1. GaSnBi2 (I-42d): r2SCAN+rVV10 unit cell volume (Z = 4) 588.0 Å³
2. CeNi2GaAs (Fmm2): DFT (PBE) cell volume V (Z = 4) 342.4 Å³
3. CaFeIrC2 (Cm): DFT (r2SCAN) unit-cell volume 134.8 Å³, number of formula units Z 2, volume per atom 13.48 Å³
4. V3SbRh12 (No. 229): DFT (r2SCAN) volume of the unit cell (Z = 2) 444.8 Å³, volume per atom 13.90 Å³
5. SrCaAuAs (No. 216): DFT (LDA) conventional cell volume (Z = 4) 381.0 Å³
6. Ti2CrSi6 (No. 21): WC unit cell volume (Z = 2) 237.1 Å³, volume per atom 13.17 Å³
7. MgNi2H3 (No. 64): DFT (r2SCAN) conventional cell volume 181.4 Å³, number of atoms in the cell 24
8. Ga8P2As3Sb3 (P3m1): DFT (PBE) volume of the unit cell 404.5 Å³, number of formula units Z 1
9. θ-TaN (P-6m2): DFT (PBEsol) cell volume V (2 atoms) 21.25 Å³
10. Rb2PbO3 (Cmcm): DFT (PBEsol) cell volume V (24 atoms) 485.5 Å³
11. Nb5W4 (No. 164): OFR2 unit cell volume (9 atoms) 150.1 Å³
12. AlB5N6 (No. 156): GFN1-xTB (tight binding) cell volume V 81.14 Å³, number of atoms in the cell 12